{"compound": "Ti2F13", "space_group": "P-1", "method": "r2SCAN+rVV10", "zz component of the Ti electric-field-gradient tensor in its principal axis system [×10²¹ V/m²]": 3.73, "quadrupole asymmetry parameter for titanium": 0.52, "Ti quadrupolar coupling magnitude [MHz]": 22.3, "maximum titanium nuclear quadrupole resonance (NQR) frequency [MHz]": 4.65}
{"compound": "Sr2CaAg2", "space_group": "P4/mbm", "method": "r2SCAN", "zz component of the Sr electric-field-gradient tensor in its principal axis system [×10²¹ V/m²]": -2.48, "quadrupole asymmetry parameter for strontium": 0.92, "Sr quadrupolar coupling magnitude [MHz]": 18.3, "maximum strontium nuclear quadrupole resonance (NQR) frequency [MHz]": 2.83, "zz component of the Ca electric-field-gradient tensor in its principal axis system [×10²¹ V/m²]": 0.92, "quadrupole asymmetry parameter for calcium": 0.00}
{"compound": "Na3CeY2S6", "space_group": "C2/m", "method": "r2SCAN", "zz component of the Y electric-field-gradient tensor in its principal axis system [×10²¹ V/m²]": 1.45, "quadrupole asymmetry parameter for yttrium": 0.09}
{"compound": "Cr3W(PO4)6", "space_group": "P1", "method": "r2SCAN+U", "zz component of the W electric-field-gradient tensor in its principal axis system [×10²¹ V/m²]": -2.29, "quadrupole asymmetry parameter for tungsten": 0.63}
{"compound": "Rb2TlSb", "space_group": "P21/m", "method": "r2SCAN+rVV10", "zz component of the Tl electric-field-gradient tensor in its principal axis system [×10²¹ V/m²]": 67.1, "quadrupole asymmetry parameter for thallium": 0.24, "zz component of the Sb electric-field-gradient tensor in its principal axis system [×10²¹ V/m²]": 8.48, "quadrupole asymmetry parameter for antimony": 0.32, "Sb quadrupolar coupling magnitude [MHz]": 111, "maximum antimony nuclear quadrupole resonance (NQR) frequency [MHz]": 32.7}
{"compound": "HfNiB4", "space_group": "Pbam", "method": "r2SCAN", "zz component of the Hf electric-field-gradient tensor in its principal axis system [×10²¹ V/m²]": -3.59, "quadrupole asymmetry parameter for hafnium": 0.99, "Hf quadrupolar coupling magnitude [MHz]": 293, "maximum hafnium nuclear quadrupole resonance (NQR) frequency [MHz]": 56.1, "zz component of the Ni electric-field-gradient tensor in its principal axis system [×10²¹ V/m²]": 3.05, "quadrupole asymmetry parameter for nickel": 0.38}
{"compound": "AgAu3InGa", "space_group": "P21/m", "method": "r2SCAN", "zz component of the Ga electric-field-gradient tensor in its principal axis system [×10²¹ V/m²]": -5.43, "quadrupole asymmetry parameter for gallium": 0.92, "Ga quadrupolar coupling magnitude [MHz]": 22.5, "maximum gallium nuclear quadrupole resonance (NQR) frequency [MHz]": 12.7}
{"compound": "Zr2PbC MAX phase", "method": "r2SCAN", "zz component of the Zr electric-field-gradient tensor in its principal axis system [×10²¹ V/m²]": 4.11, "quadrupole asymmetry parameter for zirconium": 0.00, "Zr quadrupolar coupling magnitude [MHz]": 17.5, "maximum zirconium nuclear quadrupole resonance (NQR) frequency [MHz]": 5.25, "zz component of the Pb electric-field-gradient tensor in its principal axis system [×10²¹ V/m²]": -67.1, "quadrupole asymmetry parameter for lead": 0.00}
{"compound": "Ti3TaRu4", "space_group": "I4/mmm", "method": "r2SCAN", "zz component of the Ta electric-field-gradient tensor in its principal axis system [×10²¹ V/m²]": 0.30, "quadrupole asymmetry parameter for tantalum": 0.00, "Ta quadrupolar coupling magnitude [MHz]": 23.3, "maximum tantalum nuclear quadrupole resonance (NQR) frequency [MHz]": 4.98, "zz component of the Ru electric-field-gradient tensor in its principal axis system [×10²¹ V/m²]": -0.12, "quadrupole asymmetry parameter for ruthenium": 0.01}
{"compound": "Cs2Na2ZrTe4", "space_group": "C222", "method": "r2SCAN+rVV10", "zz component of the Cs electric-field-gradient tensor in its principal axis system [×10²¹ V/m²]": 4.31, "quadrupole asymmetry parameter for cesium": 0.66, "Cs quadrupolar coupling magnitude [MHz]": 0.358, "maximum cesium nuclear quadrupole resonance (NQR) frequency [MHz]": 0.073, "zz component of the Zr electric-field-gradient tensor in its principal axis system [×10²¹ V/m²]": -1.79, "quadrupole asymmetry parameter for zirconium": 0.00}
{"compound": "SrMgIn2Ga2", "space_group": "P-3m1", "method": "r2SCAN", "zz component of the Sr electric-field-gradient tensor in its principal axis system [×10²¹ V/m²]": -1.01, "quadrupole asymmetry parameter for strontium": 0.00, "Sr quadrupolar coupling magnitude [MHz]": 7.41, "maximum strontium nuclear quadrupole resonance (NQR) frequency [MHz]": 1.24, "zz component of the Mg electric-field-gradient tensor in its principal axis system [×10²¹ V/m²]": 0.08, "quadrupole asymmetry parameter for magnesium": 0.00}
{"compound": "Y2AuIn", "space_group": "Amm2", "method": "r2SCAN", "zz component of the In electric-field-gradient tensor in its principal axis system [×10²¹ V/m²]": 10.1, "quadrupole asymmetry parameter for indium": 0.31, "In quadrupolar coupling magnitude [MHz]": 188, "maximum indium nuclear quadrupole resonance (NQR) frequency [MHz]": 31.1}